First-principles data

When Pbcn BiVO4(010) on Pbca HfO2(010) is calculated with r²SCAN+rVV10, the W_sep is 2.10 J/m², the shortest interatomic distance across the interface is 2.12 angstrom and the interfacial dipole is -0.0931 eV.